marcasite-type FeP2 (Pnnm) was studied in Slack's formula on r2SCAN's elastic constants, where its Slack-model lattice thermal conductivity κL at room temperature equals 124.4 W/(m K).

Within Slack's formula on r2SCAN's elastic constants, YCuTe2 (P2/m) is found to have a Slack-model lattice thermal conductivity κL at room temperature of 2.3 W/(m K).

Within Slack's formula on r2SCAN's elastic constants, KBO2 (R-3c) is found to have a Slack-model lattice thermal conductivity κL at room temperature of 0.66 W/(m K).